We ran rev-vdW-DF2 on Sr₂Bi₂IBr in P4mm, tetragonal (species: O2) and found that its energy given off on taking up O2 is 8.63 eV per molecule and its mass that the first step takes up as O2 is 0.6 %.
We ran r2SCAN+rVV10 on RbSbTe₂ in P6₃/mmc, hexagonal and found that its energy given off on taking up O2 is 4.61 eV per molecule and its mass that the first step takes up as O2 is 2.5 %.